[r²SCAN+rVV10] CdCl4Tl2 in Fd-3m, cubic: net magnetic moment = 0.00 μB/formula unit
[r2SCAN] Ba16Ga6O in C2, monoclinic: total magnetic moment = 0.2 μB per formula unit
[r2SCAN] Ba2GeO4 in Pnma: total spin moment = 0.00 μB per formula unit
[r²SCAN+D4] CIY in C2/m, monoclinic: total magnetic moment = 0.00 μB/formula unit
[PBEsol] CrFe3 in R-3m, rhombohedral (remark: another spin order may be lower): net magnetic moment = 5.64 μB per formula unit
[r2SCAN] Al2Ga2Hf3O16Sn2 in C2/m, monoclinic: magnetic moment per formula unit = 0.00 μB
[r²SCAN+rVV10] Cd2Mn5Fe2S10 in P-1: total magnetic moment per formula unit = 0.00 μB
[HSE06] fergusonite terbium orthotantalate (remark: other calculations of this phase find no net moment): total magnetic moment per formula unit = 6.0 μB
[HSE06+D3(BJ)] C10H8Cl2CuI2N2 in P-1, triclinic (remark: other calculations of this phase find no net moment): total magnetic moment = 1.0 μB per formula unit
[PBEsol] InO6RuSr2 in Fm-3m, cubic (remark: not the ground state): magnetic moment per formula unit = 3.00 μB
[r2SCAN] CdMgSSe in Pca2_1, orthorhombic: magnetic moment = 0.00 μB per formula unit
[r2SCAN] Al15NiO32Sn8 in P1, triclinic (remark: the magnetic order is undecided): magnetic moment = 3.00 μB/formula unit
[HSE06] MgSnAsP in I212121: magnetic moment per formula unit = 0.00 μB
[r2SCAN] Al3SiSr in I4mm, tetragonal: net magnetic moment per f.u. = 0.00 Bohr magnetons
[LDA] V2TaNbO8 in Pmm2 (remark: another spin order may be lower): total spin moment = 3.78 μB/formula unit
[HSE06] Co3Fe3Hf4Mn2 in P-1, triclinic (remark: another spin order may be lower): total magnetic moment = 14.54 μB/formula unit